r2SCAN+D3(BJ)-ATM run on orthorhombic Al3In2P3As2 (Imm2, orthorhombic) finished: unit cell volume = 463.5 Å³, number of atoms in the cell = 20
PET-OMat-S (machine-learned potential) run on orthorhombic Bi2Zr (Pnma, orthorhombic) finished: unit cell volume (Z = 4) = 327.0 Å³
PET-OMat-S (machine-learned potential) run on cubic CeCs2I6 (Fm-3m, cubic) finished: volume of the conventional unit cell (Z = 4) = 1826 Å³
r2SCAN+U+rVV10 run on monoclinic MnKO2 (P2_1/m, monoclinic) finished: unit-cell volume = 209.8 Å³, number of formula units Z = 4
PET-MAD-S 1.6+D3(BJ) (machine-learned potential) run on monoclinic K2H2TeS (Cm, monoclinic) finished: unit cell volume (Z = 2) = 291.4 Å³
SevenNet-l3i5 (machine-learned potential) run on rhombohedral barium hexafluorosilicate (R-3m, rhombohedral) finished: volume of the conventional unit cell (hexagonal axes, Z = 3) = 330.5 Å³
r2SCAN run on cubic Co4RhTi (F-43m, cubic) (remark: doubtful) finished: cell volume V = 291.7 Å³, number of formula units Z = 4
PBEsol run on trigonal Zn2Ni (P-3m1, trigonal) finished: volume of the conventional unit cell = 37.26 Å³, number of formula units Z = 1
PBEsol run on tetragonal WZrGeSi3 (P4mm, tetragonal) finished: unit cell volume (Z = 1) = 90.42 Å³, volume per atom = 15.07 Å³
r2SCAN+rVV10 run on monoclinic TiZnKSe3 (P2_1/m, monoclinic) finished: volume of the conventional unit cell (12 atoms) = 294.2 Å³
PBEsol run on hexagonal VScGe (P-62m, hexagonal) finished: volume of the unit cell = 151.5 Å³, number of formula units Z = 3
PBEsol run on monoclinic Al3In3Sb2P2As2 (Cm, monoclinic) finished: cell volume = 629.4 Å³, number of atoms in the cell = 24, volume per atom = 26.23 Å³
PBEsol run on In3P2As (Imm2) finished: conventional cell volume (12 atoms) = 315.6 Å³
r2SCAN run on LuPt5 (P6/mmm) finished: unit cell volume = 107.2 Å³, number of atoms in the cell = 6
PBEsol run on cubic Al2Pd (Fm-3m, cubic) finished: volume of the unit cell (12 atoms) = 204.3 Å³
r2SCAN run on tetragonal Li2SiN2 (I-42d, tetragonal) finished: unit cell volume = 180.6 Å³, number of formula units Z = 4
HSEsol run on monoclinic Ga16PtSr7Te16Se16 (P2, monoclinic) finished: cell volume V (Z = 1) = 1622 Å³, volume per atom = 28.97 Å³
PET-OMat-S (machine-learned potential) run on orthorhombic Ir2FeNb3Ti6 (Cmmm, orthorhombic) finished: unit cell volume (24 atoms) = 383.2 Å³
SevenNet-0 (machine-learned potential) run on rhombohedral NiAgPCl (R3m, rhombohedral) finished: volume of the unit cell (hexagonal axes) = 196.3 Å³, number of atoms in the cell = 12, volume per atom = 16.36 Å³
MS-B86bl run on hexagonal Al3Cu2PtSc3 (P-62m, hexagonal) finished: volume of the conventional unit cell = 155.2 Å³, number of atoms in the cell = 9, volume per atom = 17.25 Å³
rev-vdW-DF2 run on TlSbO2 (C2/c) finished: volume of the conventional unit cell = 334.2 Å³, number of atoms in the cell = 16
r2SCAN run on L21 AlCoMn2 finished: cell volume V = 207.0 Å³, number of formula units Z = 4
PET-OMAD-S (machine-learned potential) run on tetragonal K2SCl4Br2 (I4/m, tetragonal) finished: unit cell volume = 476.6 Å³, number of atoms in the cell = 18, volume per atom = 26.48 Å³
MACE-MPA-0 (machine-learned potential) run on tetragonal RuY2Si (P4/mmm, tetragonal) finished: cell volume V = 83.53 Å³, number of atoms in the cell = 4